Calculated properties

[r2SCAN] Ca3ZnTa4N4O8 in P-42m: cell volume (20 atoms) = 239.9 Å³
[r2SCAN] CaHfCu4Al2 in P-6m2: cell volume = 131.8 Å³, number of formula units Z = 1, volume per atom = 16.48 Å³
[HSEsol] LaMg3Sb3 in Pnma, no. 62: cell volume = 790.7 Å³, number of atoms in the cell = 28
[PBEsol] layered lithium cobalt oxide: cell volume (hexagonal axes, 12 atoms) = 94.69 Å³
[HSE06] HfCrN in P4/nmm: cell volume (6 atoms) = 70.44 Å³
[PET-OMAD-S (machine-learned potential)] NbWC2 in Pmm2, no. 25: cell volume = 129.5 Å³, number of atoms in the cell = 12
[PBE] RuNiPtAl2 in I4mm: cell volume (Z = 2) = 138.3 Å³
[r2SCAN] Ba2MgTeO6 in R-3m, no. 166: cell volume (hexagonal axes) = 841.2 Å³, number of formula units Z = 6